r2SCAN predicts that SrRh6Bi4 [P-6m2] has a cell volume V of 219.7 Å³, a number of formula units Z of 1 and a volume per atom of 19.97 Å³.
PBEsol gives Ta5MoC6 [C2/m] a unit cell volume (24 atoms) of 259.5 Å³ and a volume per atom of 10.81 Å³.
PBEsol gives Sr2SnS3 [C2/m] a unit cell volume (Z = 4) of 623.4 Å³ and a volume per atom of 25.98 Å³.
r2SCAN predicts that Al3As2Bi [Imm2] has a unit cell volume (Z = 2) of 307.0 Å³.
PET-OMAD-S+D3(BJ) (machine-learned potential) gives BeZn2Se2Te [P3m1] a unit cell volume (Z = 2) of 258.4 Å³.
PBE+D3(BJ) gives silver antimony sulfide [R-3m] a unit cell volume (hexagonal axes, Z = 3) of 250.3 Å³ and a volume per atom of 20.86 Å³.
r2SCAN predicts that Fe5Co4Al [R-3m] has a cell volume (hexagonal axes) of 341.1 Å³, a number of formula units Z of 3 and a volume per atom of 11.37 Å³.
optB88-vdW gives RuRhAl2 [Fm-3m] a unit cell volume of 216.8 Å³ and a number of formula units Z of 4.
HSEsol predicts that CaMg15Te8S8 [C2] has a volume of the unit cell of 1764 Å³ and a number of atoms in the cell of 64.
PET-MAD-S 1.6 (machine-learned potential) predicts that ordered HgSe0.8Te0.2 [R3m] has a cell volume V (hexagonal axes) of 927.1 Å³, a number of atoms in the cell of 30 and a volume per atom of 30.90 Å³.
r2SCAN gives BiMg2O2(PO4) [Cmcm] a volume of the unit cell of 492.4 Å³, a number of atoms in the cell of 40 and a volume per atom of 12.31 Å³.
r2SCAN gives CaV3O6 [C2/m] a volume of the unit cell (20 atoms) of 240.6 Å³.
PBEsol predicts that omega-phase titanium has a conventional cell volume of 49.42 Å³ and a number of atoms in the cell of 3.
r2SCAN gives Y3O4At [P4/mmm] a volume of the conventional unit cell (8 atoms) of 147.5 Å³.
r2SCAN+rVV10 gives Co3AsP [P21/m] a unit-cell volume of 115.6 Å³ and a number of formula units Z of 2.
r2SCAN gives Pd5GaAs [P4/mmm] a unit cell volume of 107.9 Å³ and a number of formula units Z of 1.
r2SCAN predicts that potassium neodymium tetraphosphate [P21] has a unit cell volume (36 atoms) of 496.1 Å³.
r2SCAN+rVV10 gives Ba2LaBiO6 [Fm-3m] a unit-cell volume of 684.1 Å³ and a number of atoms in the cell of 40.
PET-OMat-S (machine-learned potential) predicts that antifluorite sodium selenide has a cell volume V (12 atoms) of 322.2 Å³ and a volume per atom of 26.85 Å³.
r2SCAN predicts that Cu16Fe7InSn8Se32 [I-42m] has a unit cell volume (128 atoms) of 2976 Å³.
PBE gives LuB3O6 [P63/mmc] a volume of the conventional unit cell of 308.8 Å³ and a number of formula units Z of 2.
PBE gives Ag3Cu3N2 [P-4m2] a conventional cell volume of 136.6 Å³ and a number of formula units Z of 1.
PBEsol gives Cu2CdSiS2Se2 [P1] (remark: doubtful: it relaxed to a cell whose proportions differ from the given one's by over 8%) a cell volume V (Z = 1) of 161.6 Å³.
r2SCAN predicts that Pd2TiSb [P4/mmm] has a unit-cell volume (4 atoms) of 66.60 Å³ and a volume per atom of 16.65 Å³.
HSE06 predicts that Sr2Te7O16 [C2] has a unit cell volume (Z = 2) of 860.5 Å³ and a volume per atom of 17.21 Å³.
Stillinger-Weber (force field) predicts that Cd3ZnSe2Te2 [Amm2] has a unit-cell volume (16 atoms) of 469.0 Å³.
r2SCAN predicts that Tl2Cd2Te3 [C2/m] has a unit cell volume of 1002 Å³, a number of atoms in the cell of 28 and a volume per atom of 35.79 Å³.
PET-MAD-S 1.6 (machine-learned potential) gives Ge3C [P3m1] a unit-cell volume (8 atoms) of 135.6 Å³.
r2SCAN+rVV10 predicts that PbIBr [Pnma] has a volume of the unit cell of 403.7 Å³, a number of formula units Z of 4 and a volume per atom of 33.64 Å³.
r2SCAN predicts that YSc2Pd4In [R-3m] has a cell volume (hexagonal axes) of 445.7 Å³ and a number of formula units Z of 3.
r2SCAN gives hexagonal Ga2S3 [P61] a unit cell volume (Z = 6) of 659.1 Å³ and a volume per atom of 21.97 Å³.
optB88-vdW gives niobium monosulfide [P-6m2] a conventional cell volume (Z = 1) of 31.93 Å³ and a volume per atom of 15.97 Å³.